DFT results

formula, symmetry, theory, result
EuSrTi2O6, I-42m, MACE-MPA-0 (machine-learned potential), cell volume V 244.6 Å³; number of formula units Z 2
Sr2Cu3O4Cl2, I4/mmm, DFT-LDA, volume of the unit cell 352.9 Å³; number of formula units Z 2
lithium hydroxide, #129, PBE+D3(BJ), volume of the unit cell 49.96 Å³; number of atoms in the cell 6
LaScWO6, #149, PET-OMat-S (machine-learned potential), unit cell volume 128.7 Å³; number of atoms in the cell 9
HfZr3, #194, PET-OMAD-S (machine-learned potential), conventional cell volume (8 atoms) 178.2 Å³
monazite-type strontium selenate, -, r2SCAN meta-GGA, cell volume (Z = 4) 349.7 Å³
ZrTaCSi, #160, SevenNet-0 (machine-learned potential), unit cell volume (hexagonal axes) 181.5 Å³; number of atoms in the cell 12; volume per atom 15.12 Å³
KZnP, P63/mmc, GGA-PBEsol, conventional cell volume (Z = 2) 141.7 Å³
tetragonal lead titanate, -, GGA-PBEsol, unit cell volume (Z = 1) 63.16 Å³; volume per atom 12.63 Å³
HgCd3STe3, #38, HSE06 hybrid DFT, volume of the unit cell 524.7 Å³; number of formula units Z 2
Sr(N3)F, #11, r2SCAN meta-GGA, volume of the unit cell (Z = 2) 144.2 Å³; volume per atom 14.42 Å³
AuZn2Ga, #123, r2SCAN+SOC, unit cell volume 63.54 Å³; number of formula units Z 1; volume per atom 15.88 Å³